First-principles data

According to r2SCAN, trigonal FLu2NSe (P3m1) has a magnetic moment of 0.00 μB per formula unit.

According to vdW-DF2, monoclinic Br5CaTi (C2/c) (remark: another spin order may be lower) has a magnetic moment of 1.00 μB per formula unit.

At the r2SCAN level, trigonal Fe4PPd (P-3m1) shows a magnetic moment of 11.12 μB per formula unit.

According to r2SCAN, L11 AgSbTe2 has a magnetic moment of 0.00 μB per formula unit.

At the mBEEF level, cubic ErO6Pb2Sb (Fm-3m) (remark: another spin order may be lower) shows a magnetic moment of 3.0 μB per formula unit.

At the PBEsol level, VOsPt2 (P4/mmm) shows a magnetic moment of 0.29 μB per formula unit.

According to r²SCAN+rVV10, monoclinic K2Se3Te (P21/c) has a magnetic moment of 0.00 μB per formula unit.

At the r²SCAN+rVV10 level, cubic Cl6Cs2NaY (Fm-3m) shows a magnetic moment of 0.00 μB per formula unit.

At the r²SCAN+U+rVV10 level, triclinic CuMg4O5 (P-1) shows a magnetic moment of 0.00 μB per formula unit.

According to PBE+U, Rb2Co6O7 (Pnnm) has a magnetic moment of 0.00 μB per formula unit.

At the r2SCAN level, triclinic MnO8PaPu2 (P-1) shows a magnetic moment of 12.0 μB per formula unit.

At the r²SCAN+rVV10 level, trigonal CaI6Y2 (P312) shows a magnetic moment of 0.00 μB per formula unit.

At the r²SCAN+rVV10 level, monoclinic BaS2Zn (C2/c) shows a magnetic moment of 0.00 μB per formula unit.

According to r²SCAN+rVV10, rhombohedral AlMoS5Zr (R3m) (remark: the magnetic order is undecided) has a magnetic moment of 0.2 μB per formula unit.

At the r2SCAN level, monoclinic CaCdO6Si2 (C2/c) shows a magnetic moment of 0.00 μB per formula unit.

At the r2SCAN level, hexagonal Co3GaNb2 (P63/mmc) shows a magnetic moment of 6.43 μB per formula unit.

At the r2SCAN level, cubic Ga3LuOs (Pm-3m) shows a magnetic moment of 0.00 μB per formula unit.

According to r²SCAN+U, monoclinic F5Mn3O (C2/m) has a magnetic moment of 0.00 μB per formula unit.

At the r2SCAN level, monoclinic Li3Ni2O6Ru (C2/m) (remark: the magnetic order is undecided) shows a magnetic moment of 0.00 μB per formula unit.

At the r²SCAN+rVV10 level, K2TcBr4Cl2 (I4/mmm) shows a magnetic moment of 0.00 μB per formula unit.

According to r²SCAN+rVV10, NbSe3 (P21/m) has a magnetic moment of 0.00 μB per formula unit.

According to r2SCAN, orthorhombic Be3Mn (Pmm2) has a magnetic moment of 0.00 μB per formula unit.

At the r2SCAN level, monoclinic Cu2NpO4Sb2Se2 (C2/m) shows a magnetic moment of 3.00 μB per formula unit.

At the AM05 level, orthorhombic Hg2Mn2N (Cmmm) shows a magnetic moment of 0.00 μB per formula unit.

According to AM05, CoNiBr4 (C2/m) (remark: another spin order may be lower) has a magnetic moment of 4.98 μB per formula unit.

At the r2SCAN level, Li2MnN2O8 (P4bm) (remark: another spin order may be lower) shows a magnetic moment of 3.00 μB per formula unit.

At the r²SCAN+rVV10 level, TiPtSb (F-43m) shows a magnetic moment of 1.00 μB per formula unit.

According to PBEsol, tetragonal AlIn3Pt2 (I-42d) has a magnetic moment of 0.00 μB per formula unit.

According to r2SCAN, orthorhombic HfNTi3 (Pmn21) has a magnetic moment of 0.00 μB per formula unit.

According to HSE06, La2ZnO4 (I4/mmm) has a magnetic moment of 0.00 μB per formula unit.

According to r²SCAN+rVV10, CrV2I6 (C2/m) (remark: the magnetic order is undecided) has a magnetic moment of 0.00 μB per formula unit.

According to r2SCAN, rhombohedral Lu2Ni12Si5 (R-3m) has a magnetic moment of 0.00 μB per formula unit.